{"formula": "YOF (rhombohedral, R-3m, Z = 6, powder, hexagonal axes, X-ray diffraction)", "source": "measured", "unit cell volume [Å³]": 236}